Calculated properties

With r²SCAN, we obtain for MnPtAu6 (C2/m) an electrons per atom (filled shells, Mn 3d) of 5.4, a band centre from the Fermi level (filled shells, Mn 3d) of -3.60 eV, an electrons per atom (filled shells, Pt 5d) of 9.3, a band centre from the Fermi level (filled shells, Pt 5d) of -2.42 eV, an electrons per atom (filled shells, Au 5d) of 9.7 and a band centre from the Fermi level (filled shells, Au 5d) of -4.54 eV.

With r2SCAN + spin-orbit coupling, we obtain for Fe6Pd5Pt (Immm) a spin magnetisation of 1.49 T.

Calculations on the (100) surface of KPO2F2 (Pnma) (ending in half a plane of F over PO2, F, K, half a plane of F and K, from the bulk band edges) with r²SCAN yield a surface electron affinity of 2.38 eV.

Calculations on F on O's site in ε-Ag2V4O11 (C2/m) (site 4i at 0.18 0 0.02) with r2SCAN with HSE06 band edges (remark: further charges may be stable) yield a transition level above valence band (+1/0) of 1.71 eV.

Calculations on Th3RuAsO4Te (P4/nmm) (spin polarisation off) with r²SCAN yield a volume of 18.5 Å³ per atom.

Calculations on LiZr3N4 (Pm-3m) with r²SCAN yield a least plasma energy over polarisations of 5.06 eV, a ratio of the second-greatest to the greatest of the three principal plasma energies of 1, a share of sunlight that a flat surface absorbs of 53 %, a transmittance of daylight through a film 10 nm thick of 82 %, a plasmonic quality −ε1/ε2 at 633 nm of 0.00 and a reflectance at 633 nm of 8 %.

With r²SCAN, we obtain for NiPd7 (Fm-3m) a density of 11.48 g/cm³.

Calculations on CaMn2O4 (Cmcm) with r2SCAN+U yield an energy above hull of 47 meV/atom and a density of 4.75 g/cm³. Experimentally, CaMn2O4 (marokite, Pbcm) has a density of 4.64 g/cm³ (single crystal).

Calculations on a substitutional Zn impurity at the Li site (ZnLi) in lithium carbodiimide (I4/mmm) (in the growth limit that most favours this defect) with r2SCAN with HSE06 band edges yield a formation energy with Fermi level at valence band top (charge +1) of -1.03 eV and a formation energy with Fermi level at valence band top (charge -1) of 6.23 eV.

Calculations on Sc2SbTe (P6_3/mmc) with r²SCAN yield a density of states within about 0.2 eV of the Fermi level of 0.571 states/eV per atom.

With r²SCAN, we obtain for Sr2PtIn3Ga4 (P-4m2) a formation energy of -0.50 eV per atom.

With r²SCAN, we obtain for Sc4MnPt5 (P4/mmm) an elastic constant (C11) of 189 GPa, an elastic constant (C12) of 141 GPa, an elastic constant (C13) of 133 GPa, an elastic constant (C33) of 197 GPa, an elastic constant (C44) of 60.9 GPa and an elastic constant (C66) of 65.4 GPa.